Formula, Space group, Method, Calculated density [g/cc], Energy above the lowest-energy combination of other phases [meV/atom], Cohesive energy (E_coh) [eV atom⁻¹]
ThLiNF₂, I4₁/amd, r2SCAN+rVV10, 7.34, 79, 6.03